Computed values

At the r2SCAN level, BaMgAl3 in I-4m2 shows a ⟨q_Bader⟩(Ba) of 1.14 e, a ⟨q_Bader⟩(Mg) of 1.38 e and a ⟨q_Bader⟩(Al) of -0.84 e.
According to r2SCAN, Cu3VS2Te2 in Cmm2 has a V/N of 22.5 Å³/atom.
At the r2SCAN level, Mo3Mn in P4/nmm shows a crystallographic density Dx of 9.35 g/cc, a formation energy with respect to competing phases of 53 meV/atom, a cohesive energy (E_coh) of 4.98 eV atom⁻¹ and a total density of states (TDOS) at EF of 0.48 per eV per atom.
According to r2SCAN, Co2CuGa3 in P4/mmm has a worst-axis ρ0λ of 22.6 ×10⁻¹⁶ Ω m².